Sr3IrZn (space group Pmmn) by r2SCAN => conventional cell volume (10 atoms) 319.7 Å³
cubic copper nickel oxide Cu₂NiO₄ (space group Fd3̄m, cubic) by r2SCAN => conventional cell volume (Z = 8) 554.4 Å³
cubic lithium gold bromide Li₂AuBr (space group Fm3̄m, cubic) by r2SCAN => conventional cell volume (Z = 4) 320.0 Å³
La2Pd15Au2 (space group R-3m) by r2SCAN => conventional cell volume (hexagonal axes, Z = 3) 989.0 Å³
tetragonal Sc-Pt-Zn compound Sc₃Pt₂Zn (space group P4/mmm, tetragonal) by PBEsol => conventional cell volume (Z = 1) 104.8 Å³
Na2LaYS4 (space group P2/m) by PBEsol => conventional cell volume 187.5 Å³, number of atoms in the cell 8, volume per atom 23.43 Å³
monoclinic Ba₃₅GdGe₁₅AsO₄ (space group Pm, monoclinic) by r2SCAN => conventional cell volume 2014 Å³, number of formula units Z 1
monoclinic zirconium tungsten oxide ZrWO₄ (space group Pc, monoclinic) by PBEsol => conventional cell volume 131.3 Å³, number of formula units Z 2
La4OsRhCl2 (space group P2/m) by r²SCAN+rVV10 => conventional cell volume (8 atoms) 221.1 Å³
hexagonal Ag-In compound AgIn₃ (space group P6̄m2, hexagonal) by PET-OMat-S (machine-learned potential) => conventional cell volume (4 atoms) 99.06 Å³
tetragonal lithium vanadium hydride LiVH₂ (space group P4/mmm, tetragonal) by r2SCAN => conventional cell volume 36.80 Å³, number of atoms in the cell 4
tetragonal Mn₂B by r2SCAN => conventional cell volume 110.3 Å³, number of atoms in the cell 12
tetragonal MgB₂O₄ (space group I4/m, tetragonal) by r2SCAN => conventional cell volume 131.4 Å³, number of formula units Z 2
BaGa2H2 (space group P-3m1) by vdW-DF-cx => conventional cell volume (5 atoms) 85.56 Å³
Hf2SSe2Te (space group P3m1) by rVV10 => conventional cell volume 159.6 Å³, number of formula units Z 1
Sc3FeIn (space group Pm-3m) by r2SCAN => conventional cell volume 110.7 Å³, number of atoms in the cell 5, volume per atom 22.13 Å³
orthorhombic Cu-In compound Cu₂In (space group Cmcm, orthorhombic) by SOGGA11 => conventional cell volume (12 atoms) 196.3 Å³
tetragonal Hf-Zr-Pt-Pd compound HfZr₃Pt₄Pd₈ (space group I4/mmm, tetragonal) by r2SCAN => conventional cell volume 512.6 Å³, number of formula units Z 2
orthorhombic rubidium thallium gold selenide RbTlAu₂Se₂ (space group Amm2, orthorhombic) by r²SCAN+rVV10 => conventional cell volume 356.6 Å³, number of atoms in the cell 12
tetragonal SrPdCuAsSb (space group P4/nmm, tetragonal) by PBEsol => conventional cell volume 204.3 Å³, number of formula units Z 2
cubic beryllium zinc sulfide BeZn₃S₄ (space group P4̄3m, cubic) by r2SCAN => conventional cell volume 144.8 Å³, number of atoms in the cell 8
orthorhombic strontium copper hafnium sulfide Sr₂CuHfS₅ (space group Cmc2₁, orthorhombic) by r2SCAN => conventional cell volume (Z = 4) 800.3 Å³
L21 YCu₂In by PBE+U => conventional cell volume (16 atoms) 295.2 Å³
huntite-type YAl₃(BO₃)₄ by PBE => conventional cell volume (hexagonal axes) 555.0 Å³, number of formula units Z 3
rhombohedral mercury chloride HgCl (space group R3m, rhombohedral) by HSE06+D3 => conventional cell volume (hexagonal axes) 324.0 Å³, number of atoms in the cell 12
monoclinic indium gallium nitride InGaN₂ (space group Cm, monoclinic) by SevenNet-l3i5 (machine-learned potential) => conventional cell volume 443.1 Å³, number of formula units Z 8, volume per atom 13.85 Å³
triclinic lithium sulfide LiS₈ (space group P1̄, triclinic) by rVV10 => conventional cell volume (9 atoms) 193.7 Å³, volume per atom 21.53 Å³
tetragonal Cs₂SnBrI₅ (space group I4mm, tetragonal) by PET-OMAD-S (machine-learned potential) => conventional cell volume (18 atoms) 751.5 Å³, volume per atom 41.75 Å³
face-centered cubic Rh by PET-OMAD-S (machine-learned potential) => conventional cell volume 53.91 Å³, number of atoms in the cell 4, volume per atom 13.48 Å³
tetragonal rubidium ytterbium cadmium arsenide Rb₂YbCdAs₂ (space group P4̄m2, tetragonal) by r²SCAN+rVV10 => conventional cell volume 183.4 Å³, number of formula units Z 1
monoclinic Mg₂Sn₂S₃Se (space group Cm, monoclinic) by LDA => conventional cell volume 342.0 Å³, number of formula units Z 2
rhombohedral tantalum molybdenum nitride Ta₂MoN₃ (space group R32, rhombohedral) by HSE06 => conventional cell volume (hexagonal axes) 187.4 Å³, number of atoms in the cell 18, volume per atom 10.41 Å³